| Formula | Symmetry | System | Theory | Remark | Result | experimental value |
|---|---|---|---|---|---|---|
| AuCuAgY3Te6 | #156 | - | AMSET without the carriers' screening of phonons (r²SCAN's bands fitted to HSE06's, with spin-orbit coupling) | - | AMSET-calculated hole mobility μh at 900 K 19 cm²/Vs; peak thermoelectric power factor (PF) for holes calculated with AMSET at 900 K 8.1 μW/(cm K²); thermoelectric power from AMSET for 10¹⁹ holes/cm³ at 900 K 299 μV/K; ZT_max (p-type, T = 900 K, κph assumed) 0.36; μh (AMSET, 900 K, second-best axis) 26 cm²/Vs; hole POP scattering rate at 900 K (undoped crystal) 181.0 per ps | - |
| V4CNS2 | #164 | - | r2SCAN meta-GGA | - | V–C nearest-neighbor distance 2.06 Å; V–N nearest-neighbor distance 2.07 Å; V–S nearest-neighbor distance 2.47 Å | - |
| PdSe | P42/mmc | - | r2SCAN meta-GGA | - | absorptive part of the interband relative permittivity at 0.5 eV 2.1; absorptive part of the interband relative permittivity at 0.75 eV 2.8; absorptive part of the interband relative permittivity at 1 eV 5.2; absorptive part of the interband relative permittivity at 1.25 eV 8.4; absorptive part of the interband relative permittivity at 1.5 eV 14; absorptive part of the interband relative permittivity at 2 eV 21 | - |
| BiAgS2 | #166 | - | r2SCAN meta-GGA | - | energy above hull (E_hull) 10 meV/atom; cohesive energy Ec 3.08 eV atom⁻¹; crystal density 7.11 g/cm^3; formation energy with SOC -0.232 eV atom⁻¹ | BiAgS2 (matildite, P-3m1): density 7.07 g/cm³; BiAgS2 (phase not stated): formation enthalpy -118.6 kJ/mol, or -0.3073 eV/atom (298 K, EMF) |
| ordered GeI0.5Br1.5 | #164 | - | r²SCAN+rVV10 | - | calculated band-gap energy 2.22 eV | - |
| SrO2 | Cmcm | La substituting for Sr, 1 in 12 | r2SCAN meta-GGA | doubtful | substitution energy E_sub -1.96 eV | - |
| Sn4Ga2Mn6La | #191 | - | r2SCAN meta-GGA | - | formation energy from the elements -0.22 eV atom⁻¹ | - |
| SbAs3Se6 | #11 | N substituting for Se, at (0.6, 0.25, 0.44), Wyckoff 2e, for the growth condition that minimizes the defect's E_f | r²SCAN+rVV10 with HSE06 band edges | - | defect formation energy E^f for a mid-gap Fermi level 2.24 eV | - |
| Cs2Ag2Cl5 | P4/mmm | - | r²SCAN+rVV10 | - | Ag–Cl nearest-neighbor distance 2.53 Å; Cs–Cl nearest-neighbor distance 3.45 Å | - |
| C16H16O5S | #2 | Cl substituting for O, Wyckoff 2i, x = 0.1, y = 0.23, z = 0.45, at equilibrium with the decomposition phases | r²SCAN+rVV10 with HSE06 band edges | further charges may be stable | formation energy E_f of the defect with charge +1 for a Fermi level at the top of the valence band -0.02 eV; formation energy E_f of the defect with charge 0 for a Fermi level at the top of the valence band 1.04 eV | - |
| ZnAu5Sr | #119 | - | r²SCAN, from the Fermi surface | - | ⟨ωp⟩ 4.77 eV | - |
| ordered AlP0.6Sb0.4 | #119 | - | r2SCAN meta-GGA | - | mean atomic volume 23.8 Å³ per atom | - |
| Ho2PmTl3Se6 | #12 | - | r²SCAN+rVV10 | - | electron effective mass me* along the a direction 0.49 m₀; electron effective mass along [010] 0.56 m₀; electron effective mass perpendicular to the ab plane 4.6 m₀ | - |
| Mn2NiO6 | #162 | evaluated at temperature T = 600 K | r²SCAN+U | - | lattice component of thermal conductivity (κl) 6.7 W/m-K; lattice thermal conductivity κl in the absence of isotopic disorder 6.7 W/m-K; lattice thermal conductivity including grain-boundary scattering (100 nm grains) 5.3 W/m-K; lattice component of thermal diffusivity 1.7 mm²/s; volumetric heat capacity at constant volume 4.03 MJ/(m³ K); heat-capacity-weighted relative anharmonic linewidth (% of phonon frequency) 2.5 | - |
| HfPd6Al | P4/mmm | - | r2SCAN meta-GGA | - | stiffness coefficient c11 308 GPa; stiffness coefficient c12 101 GPa; stiffness coefficient c13 154 GPa; stiffness coefficient c33 250 GPa; stiffness coefficient c44 103 GPa; stiffness coefficient c66 20.3 GPa | - |
| TlRhVLi | #216 | fixed LiTaRhTl cell | HSE06 hybrid DFT | - | calculated minimum direct band gap 0.895 eV | - |
| MnFe2Ir | P4/mmm | - | r2SCAN meta-GGA | - | unscreened plasma energy of the conduction electrons 3.91 eV; smallest eigenvalue of the unscreened plasma frequency tensor 3.66 eV; position of the lowest plasmon resonance 22.75 eV; solar absorptance at zero transmittance 37 %; fraction of daylight transmitted by a 10-nm-thick film 9 %; spectral width of the indefinite-permittivity range 0.00 eV | - |
| Sc2AsSe | #194 | - | r2SCAN meta-GGA | - | highest phonon energy ħω_max 34 meV | - |
| TlHCl2 | #11 | ultrathin sheet, 3-layer | r²SCAN+rVV10 | - | cleavage energy 0.16 J/m² | - |
| CuPd4Sc5 | #123 | - | r2SCAN meta-GGA | - | Sc 3d contribution to N(EF) in states per eV per Sc atom 0.71; Pd 4d contribution to N(EF) in states per eV per Pd atom 0.19; Cu 3d contribution to N(EF) in states per eV per Cu atom 0.12 | - |
| fergusonite NbLaO4 | - | - | r2SCAN meta-GGA | - | crystal density 5.87 g/cm^3; formation energy ΔEcp relative to the most competing phases -83 meV/atom; cohesive energy Ec 7.03 eV atom⁻¹ | density 5.906 g/cm³ (monoclinic, powder, X-ray density, XRD unit cell) |
| Cu3ScS3 | R-3 | electrons | r²SCAN with spin–orbit coupling | The undoped crystal's own electrons and holes change the coefficient by 10 μV/K or more up to 10¹⁸ per cm³ at 900 K, and the second set's often at heavier doping and lower temperature too. Those values hang on the gap, and on giving electrons and holes the same relaxation time. r2SCAN usually makes a gap too narrow. HSE06 gives these bands a gap of 1.95 eV | thermopower S with 1e+18 carriers/cm³ at 600 K -721 μV/K; thermopower S with 1e+19 carriers/cm³ at 600 K -523 μV/K; thermopower S with 1e+20 carriers/cm³ at 600 K -326 μV/K; thermopower S with 1e+21 carriers/cm³ at 600 K -145 μV/K | - |
| TcCoSr2O6 | #2 | - | r²SCAN+U | - | largest sphere-integrated spin magnetic moment 2.62 μ_B | - |
| MgCdSn2As4 | I-4 | - | r²SCAN+rVV10 | - | energy above hull (E_hull) 0.0 meV/atom; cohesive energy Ec 3.08 eV atom⁻¹; crystal density 5.06 g/cm^3; formation energy with SOC -0.290 eV atom⁻¹ | - |
| HfMn2S4 | #91 | - | r2SCAN meta-GGA | - | electron effective mass for density of states calculations 0.24 m₀; conduction band effective density of states Nc at room temperature 2.9e+18 cm^-3; separation between the lowest conduction band and the next one of the same spin 0.52 eV; exchange splitting between the conduction band minima of the two spin channels 0.52 eV; hole effective mass mh* 1.1 m₀; density-of-states mass md* for holes 0.73 m₀ | - |
| PtSi3As2 | #1 | holes | r²SCAN with spin–orbit coupling | The undoped crystal's own electrons and holes change the coefficient by 10 μV/K or more up to 10¹⁸ per cm³ at 600 K and up to 10¹⁹ at 900 K, and the second set's often at heavier doping and lower temperature too. Those values, of which some even have their sign reversed, hang on the gap, and on giving electrons and holes the same relaxation time. r2SCAN usually makes a gap too narrow. HSE06 gives these bands a gap of 0.76 eV | thermopower S with 1e+19 carriers/cm³ at 900 K 277 μV/K; thermopower S with 1e+20 carriers/cm³ at 900 K 286 μV/K; thermopower S with 1e+21 carriers/cm³ at 900 K 120 μV/K | - |
| IrZnSr2O6 | #2 | - | r²SCAN and HSE06 | - | highest infrared-active longitudinal optical mode frequency 741 cm-1 | - |
| Sn2Al3AuLa3 | #189 | - | r2SCAN meta-GGA | - | ρλ along the worst axis 34.9 ×10⁻¹⁶ Ω m² | - |
| CsUO3F | P21/m | at 300 K | r2SCAN meta-GGA | - | κ-weighted median phonon group velocity for transport along the most conductive direction 1.6 km s⁻¹; median τph (heat carriers, highest-κ direction) 2.7 ps | - |
| SrIrF6 | C2/m | - | r2SCAN meta-GGA | - | energy above hull (E_hull) 6 meV/atom; cohesive energy Ec 4.45 eV atom⁻¹; crystal density 6.14 g/cm^3; formation energy with SOC -2.701 eV atom⁻¹ | - |
| Gd2ReB6 | Pbam | - | r2SCAN meta-GGA | - | g(EF) 0.23 per eV per atom | - |
| Sc2PN | #123 | - | optB88-vdW | - | lowest optical-branch frequency at the BZ center (negative for an imaginary mode) -169.3 cm-1 | - |